Calculated properties

monoclinic CaSnS₂ (P2₁/m, no. 11) (temperature: 300 K) was studied in r2SCAN+rVV10, where its median speed of heat-carrying phonons along the lowest-κ direction equals 1.7 km s⁻¹ and its median lifetime of phonons carrying heat along the worst-conducting direction equals 10 ps.

tetragonal La₂Mn₂O₃Se₂ (I4/mmm, no. 139) (temperature: 300 K) was studied in DFT (r2SCAN), where its median speed of heat-carrying phonons along the lowest-κ direction equals 1.4 km s⁻¹ and its median lifetime of phonons carrying heat along the worst-conducting direction equals 6.8 ps.

tetragonal CuAl₃As₂Se₂ (P4̄m2, no. 115) (temperature: 300 K) was studied in DFT (r2SCAN), where its median group velocity v_g of the heat carriers in the direction of maximum thermal conductivity equals 2.0 km s⁻¹ and its median phonon scattering time for heat-carrying modes in the direction of best heat conduction equals 27 ps.

trigonal Yb₃P₆O₆N₈ (P3̄, no. 147) (temperature: 300 K) was studied in DFT (r2SCAN), where its median speed of heat-carrying phonons along the lowest-κ direction equals 0.93 km s⁻¹ and its median lifetime of phonons carrying heat along the worst-conducting direction equals 1.4 ps.

Cs2Co3S4 (Ibam) (at 300 K) was studied in DFT (r2SCAN), where its median speed of heat-carrying phonons along the lowest-κ direction equals 1.6 km s⁻¹ and its median lifetime of phonons carrying heat along the worst-conducting direction equals 17 ps.

Within DFT (r2SCAN), Na2NpPuN4 (P2/m) (at 600 K) is found to have a median group velocity v_g of the heat carriers in the direction of maximum thermal conductivity of 2.5 km s⁻¹ and a median phonon scattering time for heat-carrying modes in the direction of best heat conduction of 2.4 ps.

monoclinic CeSe₂S (P2₁/m, no. 11) (temperature: 300 K) was studied in r2SCAN+rVV10, where its median speed of heat-carrying phonons along the lowest-κ direction equals 1.2 km s⁻¹ and its median lifetime of phonons carrying heat along the worst-conducting direction equals 40 ps.

WTeSe (C2/m) (at 600 K) was studied in r2SCAN+rVV10, where its median speed of heat-carrying phonons along the lowest-κ direction equals 1.0 km s⁻¹ and its median lifetime of phonons carrying heat along the worst-conducting direction equals 62 ps.

Within DFT (r2SCAN), orthorhombic CuInO(PO₄) (Pnma, no. 62) (temperature: 600 K) is found to have a median v_g of heat-carrying phonons of 2.8 km s⁻¹.

Within DFT (r2SCAN), Ta3AlC2 (P63/mmc) (at 300 K) is found to have a median speed of heat-carrying phonons along the lowest-κ direction of 2.1 km s⁻¹ and a median lifetime of phonons carrying heat along the worst-conducting direction of 66 ps.

orthorhombic YPS (Pnma, no. 62) (temperature: 300 K) was studied in DFT (r2SCAN), where its median speed of heat-carrying phonons along the lowest-κ direction equals 2.3 km s⁻¹ and its median lifetime of phonons carrying heat along the worst-conducting direction equals 12 ps.

Within r2SCAN+rVV10, AcSI (R-3m) (at 600 K) is found to have a median speed of heat-carrying phonons along the lowest-κ direction of 0.74 km s⁻¹ and a median lifetime of phonons carrying heat along the worst-conducting direction of 23 ps.

rhombohedral Y₂(CN₂)₃ (R3̄c, no. 167) (temperature: 300 K) was studied in DFT (r2SCAN), where its median v_g of heat-carrying phonons equals 2.4 km s⁻¹.

Within r2SCAN+U, trigonal MnPtTeO₆ (P3̄1c, no. 163) (temperature: 600 K) is found to have a median speed of heat-carrying phonons along the lowest-κ direction of 1.6 km s⁻¹ and a median lifetime of phonons carrying heat along the worst-conducting direction of 8.5 ps.

trigonal AgMgIrF₆ (P3̄1c, no. 163) (temperature: 600 K) was studied in DFT (r2SCAN), where its median group velocity v_g of the heat carriers in the direction of maximum thermal conductivity equals 1.3 km s⁻¹ and its median phonon scattering time for heat-carrying modes in the direction of best heat conduction equals 2.2 ps.

α-Na₂PtO₃ (temperature: 600 K) was studied in DFT (r2SCAN), where its median group velocity v_g of the heat carriers in the direction of maximum thermal conductivity equals 2.5 km s⁻¹ and its median phonon scattering time for heat-carrying modes in the direction of best heat conduction equals 5.3 ps.